DFT results

[GFN1-xTB (tight binding)] Ge2 Si3 Sn3 [P3m1]: shear modulus (Hill average) = 18.36 GPa, Young's modulus (Hill average) = 49.96 GPa, elastic constant C11 = 79.83 GPa, elastic constant C12 = 49.77 GPa, elastic constant C13 = 41.76 GPa, elastic constant C33 = 113.1 GPa
[PET-MAD-S 1.6 (machine-learned potential)] Nb2Pt3 [Immm]: shear modulus (Hill average) = 97.23 GPa, Young's modulus (Hill average) = 252.4 GPa, Poisson's ratio (Hill average) = 0.298, longitudinal speed of sound in a polycrystal = 4.609 km/s, transverse speed of sound in a polycrystal = 2.472 km/s, elastic Debye temperature = 325.5 K
[SevenNet-0 (machine-learned potential)] AgHF₂ (silver bifluoride) [P6₃/mmc]: shear modulus (Hill average) = 3.98 GPa, Young's modulus (Hill average) = 11.51 GPa, elastic constant C11 = 37.76 GPa, elastic constant C12 = 30.82 GPa, elastic constant C13 = 35.48 GPa, elastic constant C33 = 58.67 GPa
[PET-OMat-S (machine-learned potential)] V1 W2 [P3̄m1]: shear modulus (Hill average) = 93.22 GPa, Young's modulus (Hill average) = 249.6 GPa, elastic constant C11 = 374.7 GPa, elastic constant C12 = 190.8 GPa, elastic constant C13 = 203.8 GPa, elastic constant C33 = 373.8 GPa
[PBEsol] Cd1 Hg2 S1 Te3 Zn1 [Amm2]: shear modulus (Hill average) = 16.19 GPa, Young's modulus (Hill average) = 43.62 GPa, highest zone-centre vibration of the computed cell = 230.8 cm⁻¹, energy of mixing from CdHg3STe3 and CdZn3STe3 in the Amm2 structure = 2.478 meV/atom, Poisson's ratio (Hill average) = 0.347, longitudinal speed of sound in a polycrystal = 3.184 km/s
[PET-OMat-S+D3(BJ) (machine-learned potential)] Br2 Cl4 Ti3 [P1]: shear modulus (Hill average) = 19.73 GPa, Young's modulus (Hill average) = 49.44 GPa, highest zone-centre vibration of the computed cell = 375.2 cm⁻¹, energy of mixing from TiCl2 and TiBr2 in the R3m structure = 2.453 meV/atom, Poisson's ratio (Hill average) = 0.253
[PET-OMAD-S (machine-learned potential)] Ba3 La1 [Pmm2]: shear modulus (Hill average) = 6.43 GPa, Young's modulus (Hill average) = 16.07 GPa, Poisson's ratio (Hill average) = 0.251, longitudinal speed of sound in a polycrystal = 2.011 km/s, transverse speed of sound in a polycrystal = 1.160 km/s, elastic Debye temperature = 105.6 K
[MEAM (force field)] Ag3 Cu7 [P4mm]: shear modulus (Hill average) = 53.27 GPa, Young's modulus (Hill average) = 141.3 GPa, elastic constant C11 = 217.3 GPa, elastic constant C12 = 85.17 GPa, elastic constant C13 = 115.5 GPa, elastic constant C33 = 157.7 GPa
[PBEsol] Cd1 O8 S2 Sr1 [R3̄]: shear modulus (Hill average) = 29.02 GPa, Young's modulus (Hill average) = 75.33 GPa, elastic constant C11 = 109.1 GPa, elastic constant C12 = 51.31 GPa, elastic constant C13 = 44.28 GPa
[SevenNet-l3i5 (machine-learned potential)] Ba5 Se4 Sr1 Te2 [C2/m]: shear modulus (Hill average) = 14.60 GPa, Young's modulus (Hill average) = 38.06 GPa, Poisson's ratio (Hill average) = 0.304, longitudinal speed of sound in a polycrystal = 3.268 km/s, transverse speed of sound in a polycrystal = 1.735 km/s, elastic Debye temperature = 171.1 K
[PBEsol] FeCuS [P4/nmm]: shear modulus (Hill average) = 32.73 GPa, Young's modulus (Hill average) = 85.37 GPa, elastic constant C11 = 248.6 GPa, elastic constant C12 = 45.31 GPa, elastic constant C13 = 31.24 GPa, elastic constant C33 = 67.07 GPa
[SevenNet-l3i5 (machine-learned potential)] Ca6 Ge1 O2 Si1 [Fm3̄m]: shear modulus (Hill average) = 37.78 GPa, Young's modulus (Hill average) = 96.06 GPa, highest zone-centre vibration of the computed cell = 318.6 cm⁻¹, Poisson's ratio (Hill average) = 0.271, longitudinal speed of sound in a polycrystal = 6.419 km/s, transverse speed of sound in a polycrystal = 3.596 km/s